Computed values

Formula, Symmetry, Functional, Result
Bi8 Nb1 O32 Sb7, "P-1, #2", DFT (r2SCAN), net magnetic moment 0.00 μB/formula unit
Ir2SnB, P-62m, DFT (r2SCAN), net moment per formula unit 0.00 μB
MnS, I-4m2, MGGAC, total magnetic moment 0.00 μB/formula unit
La1 Si1 Sr2, "P2₁/c, #14", DFT (r2SCAN), net magnetic moment 0.31 μB per formula unit